First-principles data

Within DFT (r2SCAN), MnLa<sub>2</sub>BaS<sub>5</sub> (I4/mcm, tetragonal) is found to have a mean on site force constant (Ba) of 43 N/m, a mean on site force constant (La) of 112 N/m, a mean on site force constant (Mn) of 139 N/m and a mean on site force constant (S) of 94 N/m. Pu<sub>2</sub>HgLiO<sub>8</sub> (Cmmm, orthorhombic) was studied in DFT (r2SCAN), where its effective density of valence states at 300 K equals 1.3e+20 per cm³, its distance to the next valence band of its spin equals 0.46 eV and its distance to the valence top of the other spin equals 0.56 eV. Within r²SCAN+rVV10 with HSE06 band edges, In on Cu's site in CuInGeSe4 (I-4) (remark: further charges may be stable) is found to have a transition level above valence band (+2/0) of 1.11 eV and a transition level below conduction band (+2/0) of 0.62 eV. Within r²SCAN+rVV10, BiNaKFr (P-3m1, trigonal) is found to have a hole mass (in the ab plane) of 2.0 m_e and a hole mass (along c) of 4.5 m_e. Ba3ZrTi2O9 (Amm2) (-1% biaxial strain in the (001) plane) was studied in DFT-PBEsol, where its energy relative to the unstrained cell equals 3.289 meV/atom and its mean in-plane stress, positive in tension equals -3.651 GPa. Within DFT (r2SCAN), NaBaVF6 (P312) (+1% biaxial strain in the (0001) plane) is found to have a volume of 16.4 Å³/atom. cubic CoGa (110)/B1 LiF (100) was studied in r²SCAN+rVV10 (remark: this method failed a lab check: work of separation), where its work of separation equals 0.313 J/m². Within r²SCAN + SOC, TlBiTe2 (R-3m) (remark: The undoped crystal's own electrons and holes change the coefficient by 10 μV/K or more up to 10¹⁹ per cm³ at 300 K, up to 10¹⁹ at 600 K and up to 10²⁰ at 900 K, and the second set's often at heavier doping and lower temperature too. Those values, of which some even have their sign reversed, hang on the gap, and on giving electrons and holes the same relaxation time. r2SCAN usually makes a gap too narrow. HSE06 gives these bands a gap of 0.05 eV) is found to have a undoped conductivity over relaxation time (300 K) of 0.67 ×10¹⁸ per Ω m s, a undoped conductivity over relaxation time (600 K) of 3.4 ×10¹⁸ per Ω m s and a undoped conductivity over relaxation time (900 K) of 8.1 ×10¹⁸ per Ω m s. Within DFT (r2SCAN), Ga<sub>9</sub>Ir<sub>2</sub>Sc<sub>3</sub> (Immm, orthorhombic) is found to have a mean interband ε2 from 800 to 2500 nm of 29. Hg<sub>2</sub>Cu<sub>4</sub>SiGeS<sub>8</sub> (Pm, monoclinic) was studied in HISS, where its mean electron effective mass equals 0.22 m_e. MoRbCs<sub>2</sub>Br<sub>6</sub> (Fm-3m, cubic) was studied in r²SCAN+U+rVV10 shifted to the HSE06 gap, where its onset of direct absorption at 10 per μm equals 4.50 eV, its direct absorption at 589 nm equals 0.00 per μm and its efficiency of an ideal solar cell 0.5 μm thick by direct absorption equals 0.1 %. NbLuEu<sub>2</sub>O<sub>6</sub> (P2<sub>1</sub>/c, monoclinic) was studied in DFT (r2SCAN), where its energy above hull equals 0.0 meV/atom, its cohesive energy equals 6.60 eV/atom and its density equals 8.18 g/cm³. Mg2HfO4 (C2/m) (-1.5% biaxial strain in the (100) plane) was studied in DFT (r2SCAN) (remark: without LO-TO splitting), where its highest zone-center phonon frequency equals 749 cm-1. Within r²SCAN+rVV10, Sn<sub>3</sub>AsSe<sub>2</sub> (C2/c, monoclinic) is found to have a colour CIELAB (L*) of 87, a colour CIELAB (a*) of -4, a colour CIELAB (b*) of 2 and a colour CIELAB (C*) of 5. Within DFT (r2SCAN), InSc<sub>8</sub>S<sub>4</sub> (I4/m, tetragonal) is found to have an elastic constant (C16) of 15.8 GPa. Na2FeH2F8 (C2/m) was studied in r²SCAN+U, where its field gradient Vzz (H) equals 2.67 ×10²¹ V/m², its field gradient's asymmetry (H) equals 0.01, its quadrupole coupling size (H) equals 0.184 MHz and its highest NQR line (H) equals 0.139 MHz.